Calculated properties

Mn1 Na2 O7 P2(01-1) surface (P-1), terminated by NaO over O by r2SCAN+U -> γ_surf 0.41 J/m2
KTaSb2O6 (Pa-3), (201) surface by r2SCAN+U -> γ_surf 0.73 J/m2
Pt5 W1(10-10) surface (R32), thickness t = 4.2 Å by HSE06 hybrid DFT (remark: doubtful: it includes the strain energy of another functional's geometry) -> γ_surf 2.13 J/m2
Mg2PdAu8 (C2/m), (001) surface, 6.2 Å film by r2SCAN+rVV10 (remark: doubtful: it includes the strain energy of another functional's geometry) -> γ_surf 1.43 J/m2
Cu2 F1 O4 P1(10-1) surface (C2/c), terminated by O over O and Cu by r2SCAN meta-GGA -> γ_surf 0.64 J/m2
La2 Ni1 Pd1 Sb2(11-20) surface (P-6m2), thickness t = 6.7 Å by vdW-DF2 (remark: doubtful: it includes the strain energy of another functional's geometry) -> γ_surf 0.86 J/m2
Al2 As4 K1 S10 Tl1(010) surface (P1) by r2SCAN meta-GGA -> γ_surf 0.12 J/m2
Al1 S5 Sr2 Y1(010) surface (Cmc2_1), terminated by S over S by r2SCAN meta-GGA -> γ_surf 0.52 J/m2
P4 S3(201) surface (Pnma) by r2SCAN+rVV10 -> γ_surf 0.15 J/m2
ZrTi7N8 (Fm-3m), (100) surface by r2SCAN meta-GGA -> γ_surf 1.46 J/m2
C6 La1 N9(010) surface (Cmcm), terminated by N over 2 C by r2SCAN meta-GGA -> γ_surf 0.08 J/m2
Hg2CdS3 (Cc), (010) surface by r2SCAN meta-GGA (remark: perhaps lowered by a distortion) -> γ_surf 0.33 J/m2
Cu3 O4 Sr1(001) surface (P4/mmm), terminated by half a layer of Sr over Cu3O4 by r2SCAN meta-GGA -> γ_surf 0.68 J/m2
Ba6 Cl2 O12 Pt1 Ru2(10-10) surface (P-3m1), terminated by Ba3OCl over O by r2SCAN meta-GGA -> γ_surf 0.61 J/m2
Ge3 Hf3 Ta2(0001) surface (P6_3/mcm) by r2SCAN+rVV10 -> γ_surf 2.40 J/m2
Au3 Ba1 Si1(100) surface (I4mm), thickness t = 7.0 Å by PET-OMat-S (machine-learned potential) -> γ_surf 0.58 J/m2